First-principles data

* Zr5GaSb3 (P63/mcm): r2SCAN volume-normalized absorption cross section of a small nanosphere in water (400–700 nm) 15 μm²/μm³, volume-normalized absorption cross section of a small nanosphere in water (700–1350 nm) 4.7 μm²/μm³
* MgNiAl9 (P63/mmc): r2SCAN volume-normalized absorption cross section of a small nanosphere in water (400–700 nm) 6.8 μm²/μm³, volume-normalized absorption cross section of a small nanosphere in water (700–1350 nm) 2.5 μm²/μm³
* Sr3Mg4Si4 (Immm): r2SCAN volume-normalized absorption cross section of a small nanosphere in water (400–700 nm) 7.5 μm²/μm³, volume-normalized absorption cross section of a small nanosphere in water (700–1350 nm) 1.0 μm²/μm³
* YHf4Rh5 (P4/mmm): r2SCAN volume-normalized absorption cross section of a small nanosphere in water (400–700 nm) 19 μm²/μm³, volume-normalized absorption cross section of a small nanosphere in water (700–1350 nm) 7.4 μm²/μm³
* Ti3Al (trititanium aluminide) (Pmmn): r2SCAN volume-normalized absorption cross section of a small nanosphere in water (400–700 nm) 13 μm²/μm³, volume-normalized absorption cross section of a small nanosphere in water (700–1350 nm) 4.6 μm²/μm³
* Y2AsP (P4/mmm): r2SCAN volume-normalized absorption cross section of a small nanosphere in water (400–700 nm) 12 μm²/μm³, volume-normalized absorption cross section of a small nanosphere in water (700–1350 nm) 3.8 μm²/μm³
* La6AlSe5 (C2/m): r²SCAN+rVV10 volume-normalized absorption cross section of a small nanosphere in water (400–700 nm) 24 μm²/μm³, volume-normalized absorption cross section of a small nanosphere in water (700–1350 nm) 15 μm²/μm³
* K2LiCdF6 (Fm-3m): r2SCAN volume-normalized absorption cross section of a small nanosphere in water (400–700 nm) 13 μm²/μm³, volume-normalized absorption cross section of a small nanosphere in water (700–1350 nm) 17 μm²/μm³
* Ca2RuIr3Ga4 (P-4m2): r2SCAN volume-normalized absorption cross section of a small nanosphere in water (400–700 nm) 17 μm²/μm³, volume-normalized absorption cross section of a small nanosphere in water (700–1350 nm) 4.5 μm²/μm³
* Mg5Ag4Ga4 (I4/m): r2SCAN volume-normalized absorption cross section of a small nanosphere in water (400–700 nm) 7.7 μm²/μm³, volume-normalized absorption cross section of a small nanosphere in water (700–1350 nm) 2.0 μm²/μm³
* Sc2HfZr3N6 (C2/m): r2SCAN volume-normalized absorption cross section of a small nanosphere in water (400–700 nm) 53 μm²/μm³, volume-normalized absorption cross section of a small nanosphere in water (700–1350 nm) 1.8 μm²/μm³
* W4Mo3 (C2/m): r2SCAN volume-normalized absorption cross section of a small nanosphere in water (400–700 nm) 9.6 μm²/μm³, volume-normalized absorption cross section of a small nanosphere in water (700–1350 nm) 5.1 μm²/μm³
* Ti2Ni (I4/mcm): r2SCAN volume-normalized absorption cross section of a small nanosphere in water (400–700 nm) 14 μm²/μm³, volume-normalized absorption cross section of a small nanosphere in water (700–1350 nm) 4.4 μm²/μm³
* HfZr5N5 (C2/m): r2SCAN volume-normalized absorption cross section of a small nanosphere in water (400–700 nm) 23 μm²/μm³, volume-normalized absorption cross section of a small nanosphere in water (700–1350 nm) 4.6 μm²/μm³
* Zn3Al7 (C2/m): r2SCAN volume-normalized absorption cross section of a small nanosphere in water (400–700 nm) 3.7 μm²/μm³, volume-normalized absorption cross section of a small nanosphere in water (700–1350 nm) 1.2 μm²/μm³
* Rh5GeB2 (Immm): r2SCAN volume-normalized absorption cross section of a small nanosphere in water (400–700 nm) 14 μm²/μm³, volume-normalized absorption cross section of a small nanosphere in water (700–1350 nm) 3.6 μm²/μm³
* ZrZn8 (I4/mmm): r2SCAN volume-normalized absorption cross section of a small nanosphere in water (400–700 nm) 10 μm²/μm³, volume-normalized absorption cross section of a small nanosphere in water (700–1350 nm) 3.8 μm²/μm³
* LaZr2Ag (P4mm): r2SCAN volume-normalized absorption cross section of a small nanosphere in water (400–700 nm) 17 μm²/μm³, volume-normalized absorption cross section of a small nanosphere in water (700–1350 nm) 3.7 μm²/μm³
* Sc3Pd4Ag (R-3m): r2SCAN volume-normalized absorption cross section of a small nanosphere in water (400–700 nm) 24 μm²/μm³, volume-normalized absorption cross section of a small nanosphere in water (700–1350 nm) 7.2 μm²/μm³
* MgAg2Au3 (Cmmm): r2SCAN volume-normalized absorption cross section of a small nanosphere in water (400–700 nm) 28 μm²/μm³, volume-normalized absorption cross section of a small nanosphere in water (700–1350 nm) 1.6 μm²/μm³
* V6Mo5Pd (Immm): r2SCAN volume-normalized absorption cross section of a small nanosphere in water (400–700 nm) 9.9 μm²/μm³, volume-normalized absorption cross section of a small nanosphere in water (700–1350 nm) 2.9 μm²/μm³
* BaMg4Pd2 (P42/mnm): r2SCAN volume-normalized absorption cross section of a small nanosphere in water (400–700 nm) 24 μm²/μm³, volume-normalized absorption cross section of a small nanosphere in water (700–1350 nm) 4.6 μm²/μm³
* BaPt2Zn2 (I4/mmm): r2SCAN volume-normalized absorption cross section of a small nanosphere in water (400–700 nm) 17 μm²/μm³, volume-normalized absorption cross section of a small nanosphere in water (700–1350 nm) 7.4 μm²/μm³
* YSc4S6 (Cmcm): r2SCAN volume-normalized absorption cross section of a small nanosphere in water (400–700 nm) 13 μm²/μm³, volume-normalized absorption cross section of a small nanosphere in water (700–1350 nm) 21 μm²/μm³
* V6GeP (Pm-3): r2SCAN volume-normalized absorption cross section of a small nanosphere in water (400–700 nm) 9.9 μm²/μm³, volume-normalized absorption cross section of a small nanosphere in water (700–1350 nm) 3.5 μm²/μm³
* C18H8N5S2 (P21/m): r²SCAN+rVV10 volume-normalized absorption cross section of a small nanosphere in water (400–700 nm) 6.6 μm²/μm³, volume-normalized absorption cross section of a small nanosphere in water (700–1350 nm) 3.1 μm²/μm³
* SrIr2Ga3 (Cmcm): r2SCAN volume-normalized absorption cross section of a small nanosphere in water (400–700 nm) 25 μm²/μm³, volume-normalized absorption cross section of a small nanosphere in water (700–1350 nm) 6.1 μm²/μm³
* TaCoNiZn (F-43m): r2SCAN volume-normalized absorption cross section of a small nanosphere in water (400–700 nm) 10 μm²/μm³, volume-normalized absorption cross section of a small nanosphere in water (700–1350 nm) 2.9 μm²/μm³
* CaIr2In9 (P6/mmm): r2SCAN volume-normalized absorption cross section of a small nanosphere in water (400–700 nm) 11 μm²/μm³, volume-normalized absorption cross section of a small nanosphere in water (700–1350 nm) 2.8 μm²/μm³
* TiFe4Pd (F-43m): r2SCAN volume-normalized absorption cross section of a small nanosphere in water (400–700 nm) 14 μm²/μm³, volume-normalized absorption cross section of a small nanosphere in water (700–1350 nm) 3.4 μm²/μm³
* SrRh6Bi4 (P-6m2): r2SCAN volume-normalized absorption cross section of a small nanosphere in water (400–700 nm) 16 μm²/μm³, volume-normalized absorption cross section of a small nanosphere in water (700–1350 nm) 4.7 μm²/μm³
* Sc2Ni2Ge (Immm): r2SCAN volume-normalized absorption cross section of a small nanosphere in water (400–700 nm) 16 μm²/μm³, volume-normalized absorption cross section of a small nanosphere in water (700–1350 nm) 6.2 μm²/μm³